Task: estimate the r2SCAN with HSE06 band edges result for interstitial Se in Zr2N2Se [P63/mmc] (remark: further charges may be stable).
Answer: zero-phonon line energy E_ZPL for capture of an electron by the defect with charge +2 0.58 eV, lattice relaxation energy for electron capture by the +2 charge state 0.53 eV, average phonon energy ⟨ħω⟩ for electron trapping at a defect of charge +2 30 meV, Huang–Rhys factor S (lower bound, electron capture, q = +2) 17.9 and configuration-coordinate crossing-point barrier for electron capture by the +2 charge state 0.00 eV

Task: estimate the r2SCAN with HSE06 band edges result for an O-on-F antisite in Y2BaSi2O7F2 [P-1] (2i site at (0.35, 0.48, 0.07)).
Answer: zero-phonon line energy E_ZPL for capture of an electron by the defect with charge 0 5.00 eV

Q: What does r2SCAN+rVV10 with HSE06 band edges give for a F-for-O substitution in C16H14N4O6 [P21/c] (4e (0.17, 0.14, 0.02))?
A: The zero-phonon line energy E_ZPL for capture of an electron by the defect with charge 0 is 1.39 eV, the lattice relaxation energy for electron capture by the 0 charge state is 0.52 eV, the average phonon energy ⟨ħω⟩ for electron trapping at a defect of charge 0 is 148 meV, the configuration-coordinate crossing-point barrier for electron capture by the 0 charge state is 0.36 eV, the free-to-bound emission peak (radiative electron capture, initial q = 0) is 0.86 eV and the emission FWHM at 300 K for electron capture in charge state 0 is 0.66 eV.

Q: What does r2SCAN with HSE06 band edges give for a vacancy on the In sublattice in In8Ba8O19 [Cm] (2a site at (0.75, 0, 0.33)) (remark: further charges may be stable)?
A: The zero-phonon line energy E_ZPL for capture of an electron by the defect with charge 0 is 1.57 eV, the lattice relaxation energy for electron capture by the 0 charge state is 0.81 eV, the average phonon energy ⟨ħω⟩ for electron trapping at a defect of charge 0 is 39 meV, the Huang–Rhys factor S (lower bound, electron capture, q = 0) is 20.9, the configuration-coordinate crossing-point barrier for electron capture by the 0 charge state is 0.18 eV and the free-to-bound emission peak (radiative electron capture, initial q = 0) is 0.76 eV.

Q: What does r2SCAN with HSE06 band edges give for an O-for-As substitution in alpha-Mg3As2 (crystallographic site 24d, x/a = 0.27, y/b = 0, z/c = 0.25)?
A: The ZPL position for hole capture by a center of charge 0 is 1.59 eV, the lattice reorganization energy λ (h⁺ capture, initial q = 0) is 0.61 eV, the avg. phonon energy (h⁺ capture at q = 0) is 31 meV, the lower bound on the HR factor for hole capture at charge 0 is 19.6, the classical hole capture barrier (q = 0) is 0.38 eV and the emission peak energy for radiative hole capture in charge state 0 is 0.97 eV.

Q: What does r2SCAN with HSE06 band edges give for a vacancy on the B sublattice in calcite-type ScBO3?
A: The zero-phonon line energy E_ZPL for capture of an electron by the defect with charge -2 is 3.55 eV, the lattice relaxation energy for electron capture by the -2 charge state is 1.16 eV, the average phonon energy ⟨ħω⟩ for electron trapping at a defect of charge -2 is 63 meV, the Huang–Rhys factor S (lower bound, electron capture, q = -2) is 18.4, the configuration-coordinate crossing-point barrier for electron capture by the -2 charge state is 1.23 eV and the free-to-bound emission peak (radiative electron capture, initial q = -2) is 2.39 eV.

Q: What does r2SCAN+rVV10 with HSE06 band edges give for interstitial H in Rb2GeS3 [C2/m]?
A: The zero-phonon line energy E_ZPL for capture of an electron by the defect with charge 0 is 1.84 eV and the lattice relaxation energy for electron capture by the 0 charge state is 1.76 eV.

Q: What does r2SCAN with HSE06 band edges give for a Cr-for-Zn substitution in ordered ZnSiAs0.5P1.5 [C2]?
A: The zero-phonon line energy E_ZPL for capture of an electron by the defect with charge +1 is 1.36 eV, the lattice relaxation energy for electron capture by the +1 charge state is 0.12 eV, the average phonon energy ⟨ħω⟩ for electron trapping at a defect of charge +1 is 39 meV, the Huang–Rhys factor S (lower bound, electron capture, q = +1) is 3.0, the configuration-coordinate crossing-point barrier for electron capture by the +1 charge state is 3.28 eV and the free-to-bound emission peak (radiative electron capture, initial q = +1) is 1.24 eV.